Simulation summary

* monoclinic hafnium(IV) oxide: PET-OMAD-S (machine-learned potential) conventional cell volume (12 atoms) 135.9 Å³
* Ta10MoWCo8 (I4/mmm): SevenNet-l3i5 (machine-learned potential) unit cell volume 598.0 Å³, number of formula units Z 2
* ordered Ta₀.₅Nb₂.₅Ir (No. 115): DFT (PBEsol) volume of the conventional unit cell (8 atoms) 133.5 Å³, volume per atom 16.68 Å³
* CdTiO₃ (cadmium metatitanate) (No. 161): vdW-DF2 unit-cell volume (hexagonal axes, 30 atoms) 374.5 Å³
* YGe₂ (No. 12): PET-OMAD-S (machine-learned potential) cell volume V (Z = 4) 253.9 Å³
* NaCaLaCl6 (P312): AM05 volume of the conventional unit cell 253.9 Å³, number of atoms in the cell 9, volume per atom 28.22 Å³
* Ta₂Be₃Al (No. 194): r2SCAN meta-GGA conventional cell volume (12 atoms) 149.9 Å³
* CdTiSeO₆ (No. 149): r2SCAN meta-GGA unit cell volume 103.9 Å³, number of atoms in the cell 9
* Mg₁₅V₂O₁₈ (No. 12): r²SCAN+U conventional cell volume 668.5 Å³, number of atoms in the cell 70
* B2 ScAl (Pm-3m): optB86b-vdW unit cell volume 37.90 Å³, number of formula units Z 1, volume per atom 18.95 Å³
* In₆AlP₇ (No. 119): GFN1-xTB (tight binding) cell volume V 720.8 Å³, number of atoms in the cell 28
* Ta2CO (P-6m2): DFT (PBEsol) unit cell volume 44.31 Å³, number of formula units Z 1
* TiWMoAl (No. 216): revTPSS unit cell volume 246.5 Å³, number of atoms in the cell 16
* ordered Sn₀.₅Ge₀.₅Se (No. 31): DFT-LDA volume of the conventional unit cell 192.2 Å³, number of atoms in the cell 8
* Ti2NbCN2 (P3m1): DFT (PBEsol) conventional cell volume (Z = 1) 59.43 Å³
* Mg2SeTe (R-3m): r2SCAN meta-GGA conventional cell volume (hexagonal axes) 280.3 Å³, number of atoms in the cell 12, volume per atom 23.36 Å³